First-principles data

Calculations on holes in Na2S4O6·2H2O [C2] with r²SCAN+SOC yield a maximum power factor per unit relaxation time (PF/τ) at room temperature of 15 ×10¹⁰ W/(m K² s), a maximum power factor per unit relaxation time (PF/τ) at 600 K of 19 ×10¹⁰ W/(m K² s) and a maximum power factor per unit relaxation time (PF/τ) at 900 K of 20 ×10¹⁰ W/(m K² s).
Calculations on KYS$_{2}$ [R-3m] ((11-20) biaxial strain, ε = +1%) with DFT-r2SCAN yield a static relative permittivity of 11.1.